DFT results

Compound & Space group & Theory & Plasmonic quality −ε1/ε2 at 633 nm & Sunlight absorbed by an opaque piece [%] & Daylight through a 10 nm film [%] & Width of hyperbolic range [eV] & Mean interband ε2 from 800 to 2500 nm \\
\hline
RuO2 & Pbcn & r2SCAN meta-GGA & 0.51 & 52 & 58 & 0.00 & 30 \\